compound & space group & functional & onset of direct absorption at 1 per μm [eV] & calculated onset above band gap [eV] & onset of direct absorption at 10 per μm [eV] & direct absorption at 589 nm [per μm] & efficiency of an ideal solar cell 0.5 μm thick by direct absorption [%] \\
\hline
C₁₂H₁₂CdN₄O₅S & P1̄ & r2SCAN+rVV10 shifted to the HSE06 gap & 3.97 & 0.16 & 4.20 & 0.00 & 0.1 \\
AlNa₃S₃ & P2₁/c & r2SCAN shifted to the HSE06 gap & 4.57 & 0.34 & 5.18 & 0.00 & 0.0 \\
C₅H₁₁KO₈S & P2₁ & r2SCAN+rVV10 shifted to the HSE06 gap & 7.63 & 0.48 & 8.51 & 0.00 & 0.0 \\
Cs₂K₄O₅Zn₂ & C2/m & r2SCAN shifted to the HSE06 gap & 3.21 & 0.06 & 4.77 & 0.00 & 2.6 \\
CaPS4 & P-1 & r2SCAN+rVV10 shifted to the HSE06 gap & 3.57 & 0.13 & 4.10 & 0.00 & 1.0 \\
K3IrF8 & I4/mmm & r2SCAN shifted to the HSE06 gap & 4.68 & 0.04 & 5.75 & 0.00 & 0.0 \\
H₂O₆P₂Zr & P3̄m1 & r2SCAN+rVV10 shifted to the HSE06 gap & 6.56 & 0.51 & 6.86 & 0.00 & 0.0 \\
BaH₈Mg₂Os & P4₂/mmc & r2SCAN shifted to the HSE06 gap & 4.23 & 0.92 & 4.93 & 0.00 & 0.3 \\